DFT results

zinc-blende GeSi by DFT-r2SCAN => total magnetic moment 0.00 μB per formula unit
Ti₂PbSnO₆ (space group Pmm2) by DFT-PBEsol (remark: other calculations of this phase find no net moment) => total magnetic moment 0.59 μB per formula unit
Tl₂SnF₆ (space group P-3m1) by r²SCAN+rVV10 => total magnetic moment 0.00 μB per formula unit
Mn₄HgPb (space group P-6m2) by WC => total magnetic moment 0.19 μB per formula unit
Na₂Au (space group I4/mcm) by DFT-r2SCAN => total magnetic moment 0.00 μB per formula unit
NbCo₂ (space group C2/m) by DFT-r2SCAN (remark: doubtful: it relaxed to a cell whose proportions differ from the given one's by over 8%; other calculations of this phase find no net moment) => total magnetic moment 1.74 μB per formula unit
Sc₂V₃O₈ (space group C2/m) by DFT-r2SCAN => total magnetic moment 0.00 μB per formula unit
U₂RhMg₈ (space group P4/mmm) by DFT-PBEsol (remark: another spin order may be lower) => total magnetic moment 6.96 μB per formula unit